[r²SCAN+rVV10] triclinic RhPS4 (space group P-1, No. 2), T/K = 300: lattice thermal conductivity (κl) along [100] = 23 W/(m·K), lattice contribution to the b-axis thermal conductivity = 1.4 W/(m·K), c-axis lattice thermal conductivity = 1.8 W/(m·K)
[r²SCAN+U] Cs2RbVOF5 (space group I4mm): CBM effective mass = 9.30 m_e
[r2SCAN meta-GGA] CdMnSe2 (space group P3m1): Curie–Weiss temperature = -353 K
[HSE06 hybrid DFT] rhombohedral AlB6Sb7 (space group R3, No. 146): formation energy from the elements = 0.31 eV atom⁻¹
[r²SCAN+rVV10] monoclinic SnGeSe2 (space group P2_1/m, No. 11): bulk modulus divided by modulus of rigidity = 1.50, P-wave velocity VP = 3.12 km s⁻¹, shear wave velocity = 1.85 km s⁻¹, mean sound speed = 2.05 km s⁻¹, characteristic Debye temperature Θ = 207 K, minimum lattice contribution to the thermal conductivity = 0.44 W/(m·K)
[r2SCAN meta-GGA] orthorhombic Au2Ca2Ba (space group Cmc2_1, No. 36): reflectivity for light of wavelength 450 nm = 56 %, reflectivity for light of wavelength 550 nm = 70 %, reflectivity for light of wavelength 633 nm = 70 %, reflectivity for light of wavelength 650 nm = 71 %
[r2SCAN meta-GGA] orthorhombic ZnRuMg2 (space group Imm2, No. 44): C44 = 33.6 GPa, C55 = 77.0 GPa, C66 = 89.7 GPa
[r²SCAN+rVV10] triclinic C9H6DyN3O7 (space group P-1, No. 2): CBM effective mass = 5.90 m_e